Crystal	Space group	Method	Unit cell volume (hexagonal axes, Z = 3) [Å³]	Volume per atom [Å³]
ZnSi(OH)6	R3, #146	DFT (r2SCAN)	296.5	7.060